Simulation summary

We ran WC on Hf$_3$BN$_2$ (Immm) (biaxial ε$_∥$ = -0.75%, (001) plane) and found that its density of states within about 0.2 eV of the Fermi level is 0.238 states/eV per atom.
We ran SCAN+rVV10 on Cu3Se2 (R32) (on the lattice of Pd3Se2) and found that its density of states within about 0.2 eV of the Fermi level is 0.970 states/eV per atom.
We ran PBEsol on SrZrAu$_2$ (P4/mmm) (in the unit cell of SrZrPd$_2$) and found that its density of states within about 0.2 eV of the Fermi level is 0.938 states/eV per atom.
We ran MS-PBEl on V$_2$AgGa (P4/mmm) and found that its density of states within about 0.2 eV of the Fermi level is 0.868 states/eV per atom and its mean Fermi velocity is 3.300 10⁵ m/s.
When FeCo$_5$ (P$\bar{6}$2m) is calculated with r²SCAN, the density of states within about 0.2 eV of the Fermi level is 1.032 states/eV per atom, the spin polarisation near the Fermi level is -76.09 % and the largest spin moment on one atom is 2.851 μB.
We ran LDA on Mg$_4$RhCu (I422) (+6.75% shear, axes [110] and [001]) and found that its density of states within about 0.2 eV of the Fermi level is 0.274 states/eV per atom.
We ran r²SCAN on LaNi$_4$Ge (Cmmm) and found that its density of states within about 0.2 eV of the Fermi level is 0.627 states/eV per atom.
We ran LDA (VWN) on 1T-VS$_2$ (P$\bar{3}$m1) (+2.25% shear, axes [11$\bar{2}$0] and [0001]) and found that its density of states within about 0.2 eV of the Fermi level is 0.848 states/eV per atom, its mean Fermi velocity is 2.649 10⁵ m/s and its largest spin moment on one atom is 0.000 μB.
When Zr$_4$N$_2$TeSe (P$\bar{6}$m2) is calculated with HSE06, the density of states within about 0.2 eV of the Fermi level is 0.319 states/eV per atom.
We ran HSE06 on Hf$_2$ZnN (P6$_3$/mmc) (at a pressure of 4.5 GPa) and found that its density of states within about 0.2 eV of the Fermi level is 0.269 states/eV per atom.
We ran PBEsol on the (010) face of Sc$_6$GeSe$_2$S$_3$ (C2/m) (film 16.8 angstroms in thickness) and found that its density of states within about 0.2 eV of the Fermi level is 0.499 states/eV per atom.
When Ti2O (P42/mnm) (on the lattice of Zr2O) is calculated with r2SCAN+SOC, the density of states within about 0.2 eV of the Fermi level is 0.894 states/eV per atom.
We ran LDA on the (110) surface of NiCu4 (I4/m) (11.9 Å film) and found that its density of states within about 0.2 eV of the Fermi level is 0.423 states/eV per atom.
When the (001) face of La$_5$Pt$_2$ (C2/c) (film 7.2 angstroms in thickness) is calculated with SG4, the density of states within about 0.2 eV of the Fermi level is 1.225 states/eV per atom.
We ran HSE06 on V$_6$WRu (P4/mmm) and found that its density of states within about 0.2 eV of the Fermi level is 0.679 states/eV per atom.
When TiNiGa (P$\bar{6}$2m) is calculated with LDA, the density of states within about 0.2 eV of the Fermi level is 0.666 states/eV per atom.
We ran PBEsol on MgV$_2$S$_4$ (C2/m) (in the unit cell of MgV$_2$Se$_4$) and found that its density of states within about 0.2 eV of the Fermi level is 0.580 states/eV per atom, its spin polarisation near the Fermi level is -13.14 % and its largest spin moment on one atom is 0.153 μB.
When MoGeO$_2$ (R$\bar{3}$m) ([11$\bar{2}$0] axis strained by -3%, remaining dimensions unchanged) is calculated with HSE12s (remark: doubtful), the density of states within about 0.2 eV of the Fermi level is 0.269 states/eV per atom and the energy relative to the unstrained cell is 9.717 meV/atom.
We ran r²SCAN on Sc$_4$SbTe$_4$ (C2/m) ([001] axis strained by -3%, remaining dimensions unchanged) and found that its density of states within about 0.2 eV of the Fermi level is 0.331 states/eV per atom, its energy relative to the unstrained cell is 6.575 meV/atom and its uniaxial stress, positive in tension is -2.607 GPa.
We ran HSE06 on CGe$_3$ (P$\bar{4}$m2) and found that its density of states within about 0.2 eV of the Fermi level is 0.023 states/eV per atom.
When Ir2Rh3Ag (P3m1) is calculated with PBEsol, the density of states within about 0.2 eV of the Fermi level is 1.228 states/eV per atom.
When TaIrCoZn (F-43m) is calculated with PBEsol, the density of states within about 0.2 eV of the Fermi level is 0.458 states/eV per atom, the mean Fermi velocity is 3.208 10⁵ m/s, the spin polarisation near the Fermi level is 38.84 %, the shear modulus (Hill average) is 67.88 GPa, the Young's modulus (Hill average) is 186.4 GPa and the elastic constant C11 is 282.4 GPa.
We ran PBEsol on the (010) face of AuCuNi$_3$Sn$_2$ (Cm) (film 9.8 angstroms in thickness) and found that its density of states within about 0.2 eV of the Fermi level is 0.683 states/eV per atom.
When PbGeSi (P-3m1) is calculated with LDA, the density of states within about 0.2 eV of the Fermi level is 0.444 states/eV per atom.